Formula, Space group, Theory, Remark, Total moment μ_tot [μB per formula unit]
kesterite Cu2MnS4Sn, -, DFT-PBE, another spin order may be lower, 4.99
TbPd4Cd3, Im-3m, DFT (r2SCAN), 4f moments left out, 0.00
BeCu2HgO5, Cmcm, r²SCAN+rVV10, -, 0.00
Sr2NiTiO5, P4/mmm, r²SCAN+rVV10, -, 0.00
Zr3O4TeS, I4mm, r²SCAN+rVV10, -, 0.00
Sr20Ag33, C2/m, r²SCAN+rVV10, -, 0.00
As2CaZn2, P-3m1, DFT (r2SCAN), -, 0.00
Mg3P2, C2/m, DFT (r2SCAN), -, 0.00
Ga2O5Si, Pnma, DFT (r2SCAN), -, 0.00
rutile MoO2, P42/mnm, mBEEF, -, 2.00
Cs2KCu44Ag6, P-3, DFT (r2SCAN), -, 0.00
CrLa2MgO6, P-1, DFT (r2SCAN), -, 0.00
Se5SiV2, P21/m, r²SCAN+rVV10, -, 4.0
Na6BeO4, P63mc, DFT (r2SCAN), -, 0.00
AlSc2, P63/mmc, DFT-PBE, -, 0.00
Ag2Mn3Rh, Amm2, HISS, not the ground state, 14.04